We ran r2SCAN+rVV10 with HSE06 band edges on P-6m2 NbN(10-12) on Fm-3m Tl2PtCl6(100) (remark: this method failed a lab check: a barrier's change between two metals on one substrate) and found that its n-type barrier height is 0.364 eV and its p-type barrier height is 2.20 eV.
When Rh7In (Fm-3m, cubic) is calculated with r2SCAN, from the Fermi surface, the direction-averaged plasma frequency is 7.20 eV.
We ran DFT (r2SCAN) on FrMn2F6 (Fd-3m) and found that its Curie transition temperature is 304 K, its mean-field ordering temperature is 471 K, its Curie-Weiss temperature θ_CW is 471 K and its energy width of the spin-wave spectrum is 78 meV.
We ran r2SCAN+rVV10 on Mg (10-10) on top of TaC (100) and found that its work of interfacial separation is 1.65 J/m2, its d_min (film–substrate) is 2.18 Å and its contact potential difference Φ(film) − Φ(substrate) is -0.0230 eV.
When a (001) slab of ScCoP (Pnma, orthorhombic) (outermost layer Sc, subsurface P) is calculated with DFT (r2SCAN), the outward relaxation of surface Sc atoms relative to the slab center is -0.03 Å.
We ran DFT (LDA) on UIrGa5 (P4/mmm, tetragonal) (+0.5% [100] uniaxial strain) and found that its average DOS within approximately ±0.2 eV of the Fermi level is 0.624 states/eV per atom.
When TaIrSi2 (Pmc21) is calculated with DFT (LDA), the atomic volume is 14.1 Å³ per atom.
When KLa4Pd15 (P4/mmm, tetragonal) is calculated with DFT (r2SCAN), the modulus of rigidity (G) is 41 GPa and the tensile modulus is 108 GPa.
When HgSO4 (Pmn21, orthorhombic) is calculated with DFT (r2SCAN), the ferroelectric switching barrier (upper bound) is 67.3 meV atom⁻¹, the upper limit on the depth of the polar energy well is 67.3 meV atom⁻¹ and the energy of the nonpolar reference structure relative to the polar phase is 67.3 meV atom⁻¹.
We ran HSE06 + spin-orbit coupling on n-type carriers in La4N2Te2S (C2/m, monoclinic) and found that its Seebeck coefficient (1e+18 cm⁻³ doping, 900 K) is -614 μV K⁻¹, its Seebeck coefficient (1e+19 cm⁻³ doping, 900 K) is -449 μV K⁻¹, its Seebeck coefficient (1e+20 cm⁻³ doping, 900 K) is -253 μV K⁻¹ and its Seebeck coefficient (1e+21 cm⁻³ doping, 900 K) is -72 μV K⁻¹.
When La3NiPt2In3 (P-62m, hexagonal) is calculated with PBEsol + spin-orbit coupling, the plasma frequency is 3.0 eV, the RMS Fermi speed is 0.29 ×10⁶ m/s, the ω_log is 11 meV, the root-mean-square phonon energy ħω_2 weighted by electron–phonon coupling is 12 meV, the λ⟨(ħω)²⟩ is 90 meV² and the median phonon energy weighted by α²F(ω)/ω is 11 meV.
When Au vacancy in KAuS5 (Ibam) is calculated with r2SCAN with HSE06 band edges (remark: From another starting structure this defect rearranged the whole cell, so a lower form exists, its energies are upper limits, and its levels may be wrong), the (1+/0) charge transition level above the VBM is 0.76 eV, the (1+/0) charge transition level below the CBM is 1.86 eV, the (0/1-) charge transition level above the VBM is 1.14 eV and the (0/1-) charge transition level below the CBM is 1.48 eV.
When a statistically disordered mixed crystal of Sc0.75In1.25O3 (Ia-3, cubic) is calculated with hybrid DFT (HSE06), the calculated band gap including spin-orbit coupling is 3.85 eV.
We ran r2SCAN with HSE06 band edges on V_Ca in Ca3B2N4 (Pnnm, orthorhombic) (position 2a, x/a = 0, y/b = 0, z/c = 0) (remark: further charges may be stable) and found that its (1-/2-) charge transition level above the VBM is 0.72 eV and its (1-/2-) charge transition level below the CBM is 2.85 eV.
When Bi8Mo7Se12S14 (R3) is calculated with G0W0 with spin-orbit coupling, the calculated band gap is 0.32 eV.
We ran DFT (r2SCAN) on Na3LiTcO5 (P-1, triclinic) and found that its effective electron mass along a direction 3° from [010] is 6.5 m_0 and its conduction-band effective mass 14° off the bc-plane normal is 30 m_0.